Hf3ZrO8 [Amm2, No. 38] by MACE-MPA-0 (machine-learned potential) → unit-cell volume 273.7 Å³, number of formula units Z 2
CaHg2 [P6/mmm, No. 191] by r²SCAN → unit-cell volume (Z = 1) 75.57 Å³
Zr2PTe2 [R-3m, No. 166] by vdW-DF3-opt2 → unit-cell volume (hexagonal axes, Z = 3) 367.3 Å³
Al2Cu [I4/mmm] by PBEsol → unit-cell volume (Z = 2) 85.66 Å³
wurtzite InAs by rMS-RPBEl → unit-cell volume 116.8 Å³, number of formula units Z 2
Mg2Si [Fm-3m] by AM05 → unit-cell volume (12 atoms) 257.0 Å³
Cs2TlMnCl6 [R-3m, No. 166] by r²SCAN+U → unit-cell volume (hexagonal axes) 1821 Å³, number of atoms in the cell 60, volume per atom 30.35 Å³
Zr2CuAl5 [Pbam] by r²SCAN → unit-cell volume (Z = 2) 265.0 Å³
Ga2NP [P-4m2, No. 115] by LDA → unit-cell volume 59.99 Å³, number of formula units Z 1
SrGe2 [R-3m, No. 166] by optPBE-vdW → unit-cell volume (hexagonal axes, Z = 3) 246.6 Å³, volume per atom 27.40 Å³
Pb3Zn3W2O12 [Ia-3d, No. 230] by r²SCAN+U → unit-cell volume 2146 Å³, number of formula units Z 8
LaCu2In3 [P6/mmm] by r²SCAN → unit-cell volume (Z = 1) 128.5 Å³
In3Al2N5 [I-4m2, No. 119] by PBEsol → unit-cell volume 265.6 Å³, number of formula units Z 2
Y4GeS3 [I4/mmm, No. 139] by r²SCAN → unit-cell volume (16 atoms) 356.6 Å³
ZrTe5 [Cmcm, No. 63] by r²SCAN+D4 → unit-cell volume (Z = 4) 825.1 Å³, volume per atom 34.38 Å³
LaGaSe2 [Cm, No. 8] by r²SCAN+rVV10 → unit-cell volume (16 atoms) 395.4 Å³